{"compound": "a-Al2O3 with a crystalline Hf3ScN4 metal gate, interfacial oxygen 4.5 nm⁻²", "method": "r²SCAN with HSE06 band edges", "remark": "a learned potential made the glass; doubtful", "hole barrier [eV]": 4.009}
{"compound": "TiN/InGaAs2(110) metal-semiconductor junction", "method": "r²SCAN with HSE06 band edges", "remark": "this method failed a lab check: a barrier's change between two contacts on one III–V crystal; this method failed a lab check: a barrier's change between two nitrides or other such compounds on Si or Ge", "hole barrier [eV]": 0.69}
{"compound": "a-Zn0.6Ti0.4O1.02N0.25/4H-SiC gate stack", "method": "r²SCAN with hybrid band edges", "remark": "a learned potential made the glass", "hole barrier [eV]": 1.354}
{"compound": "crystalline OsRu on amorphous Al2O3 with 2 O/nm² between them", "method": "r²SCAN with HSE06 band edges", "remark": "a learned potential made the glass; doubtful", "hole barrier [eV]": 3.446}